Simulation summary

| compound | space group | system | functional | result |
|---|---|---|---|---|
| chalcopyrite Ga2AsP | I-42d | As on Ga's site, in the growth that favours it most | r2SCAN with HSE06 band edges | defect formation energy at the valence band maximum (q = -4) 10.65 eV |
| La10Se19 | P42/n | La vacancy, site 8g at 0.05 0.15 0.9, in the growth that favours it most | r2SCAN+rVV10 with HSE06 band edges | defect formation energy at the valence band maximum (q = -3) 3.33 eV |
| orthorhombic MgS<sub>3</sub>Zn<sub>2</sub> | Imm2 | H<sub>i</sub>, in the growth regime where the defect forms most readily | r2SCAN with HSE06 band edges | defect formation energy at the valence band maximum (q = +1) 0.14 eV; defect formation energy at the valence band maximum (q = 0) 2.89 eV; defect formation energy at the valence band maximum (q = -1) 4.37 eV |
| tetragonal AgAl<sub>2</sub>CuTe<sub>4</sub> | I-4 | V<sub>Cu</sub>, in the growth regime where the defect forms most readily | r2SCAN+rVV10 with HSE06 band edges | defect formation energy at the valence band maximum (q = 0) 0.50 eV; defect formation energy at the valence band maximum (q = -1) 0.57 eV |